{"formula": "Mg2ZnTe3", "sg": "Cc", "xc": "r2SCANh", "total magnetic moment per formula unit [μB]": 0.00}
{"formula": "Y4NiS3", "sg": "R-3m", "xc": "r2SCAN", "remark": "the magnetic order is undecided", "net moment per formula unit [μB]": 0.41}
{"formula": "cobalt monoselenide", "sg": "I4/m", "xc": "PBEsol", "total magnetic moment per formula unit [μ_B]": 0.00}
{"formula": "VSnSSe3", "sg": "Cm", "xc": "PBE+D3(BJ)", "remark": "another spin order may be lower", "total magnetic moment per formula unit [μ_B]": 0.61}